Q: What does DFT-r2SCAN give for AuCu3Pd2 (P4/mmm, No. 123)?
A: The electrons per atom (filled shells, Pd 4d) is 9.5, the band centre from the Fermi level (filled shells, Pd 4d) is -2.64 eV, the electrons per atom (filled shells, Cu 3d) is 9.8, the band centre from the Fermi level (filled shells, Cu 3d) is -2.22 eV, the electrons per atom (filled shells, Au 5d) is 9.8 and the band centre from the Fermi level (filled shells, Au 5d) is -4.75 eV.

Task: estimate the r2SCAN+rVV10 result for glassy aluminum yttrium oxynitride (Y/(Al+Y) = 0.07, N/(N+O) = 0.28) (remark: a learned potential made the glass).
Answer: density 3.304 g/cm³, Young's modulus 173 GPa, mean coordination of the cations 4.48, mean bond length 1.883 Å and formation energy -2.68 eV/atom

Q: What does r2SCAN+rVV10 give for C7H8N2O3 (Pnma, No. 62)?
A: The mean Bader charge (C) is 0.27 e, the mean Bader charge (H) is 0.18 e, the mean Bader charge (O) is -0.76 e and the mean Bader charge (N) is -0.53 e.

Task: estimate the r2SCAN+rVV10 result for glassy Ge0.18Sb0.17Se0.65 (remark: a learned potential made the glass).
Answer: density 4.61 g/cm³

Q: What does LAK give for Ca4Ga3Rh (Pmm2, No. 25)?
A: The computed band gap is 0.00 eV.

Q: What does r2SCAN+rVV10 give for BaGa2S2Se2 (Cccm, No. 66) (temperature: 300 K)?
A: The median speed (heat carriers along the worst direction) is 1.4 km/s and the median lifetime (heat carriers along the worst direction) is 23 ps.

Task: estimate the HSE06 + spin-orbit coupling result for holes in RhAsS4 (C2/m).
Answer: Seebeck coefficient at 900 K (doping 1e+18 per cm³) 752 μV/K, Seebeck coefficient at 900 K (doping 1e+19 per cm³) 558 μV/K, Seebeck coefficient at 900 K (doping 1e+20 per cm³) 361 μV/K and Seebeck coefficient at 900 K (doping 1e+21 per cm³) 178 μV/K

Task: estimate the r2SCAN+rVV10 result for C2/m In2Ge2O7(010) on Fm-3m ScN(100).
Answer: work of separation 1.68 J/m², shortest distance across 2.16 Å and interface dipole 0.63 eV

Task: estimate the SG4 result for Ga2In2P3Sb (R3m, No. 160).
Answer: energy of formation -0.15 eV per atom

Task: estimate the DFT-r2SCAN result for AlMoNSi (P6_3mc, No. 186).
Answer: volume 12.0 Å³ per atom

Q: What does r2SCAN+rVV10 give for glassy Hf0.82Si0.18O2 (remark: a learned potential made the glass)?
A: The harmonic heat capacity (500 K) is 0.356 J/(g K) and the harmonic heat capacity (600 K) is 0.370 J/(g K).

Task: estimate the DFT-r2SCAN result for LaGaO3 (lanthanum gallate) (Pm-3m, No. 221).
Answer: electron density of states mass 1.0 m_e, effective density of conduction states at 300 K 2.6e+19 per cm³, distance to the next conduction band 0.00 eV, hole mass 1.6 m_e, hole density of states mass 12 m_e and effective density of valence states at 300 K 1e+21 per cm³

Q: What does r2SCAN+U+rVV10 give for the (0001) surface of Rb3V2Br9 (P63/mmc) (ending in Rb over 3 Br, from the bulk band edges)?
A: The surface ionization energy is 6.00 eV.

Q: What does DFT-r2SCAN give for the inner-shell 2p electrons of Sc atoms in orthorhombic gadolinium scandate (reference: scandium, in space group 194)?
A: The binding energy from the valence band top is 397.96 eV, the binding energy shift is -0.34 eV, the initial state part of the shift is -2.95 eV and the screening part of the shift is 2.60 eV.

Task: estimate the DFT-r2SCAN result for HfPtZn11 (C2/m).
Answer: highest NQR line (Hf) 57.6 MHz

Q: What does DFT-HSE06 give for the AlGaAs2(100) [zincblende (110)]/AlInP2(100) [zincblende (110)] interface (remark: not checked against measurements)?
A: The valence offset (film less substrate) is 0.40 eV and the conduction offset (film less substrate) is -0.02 eV.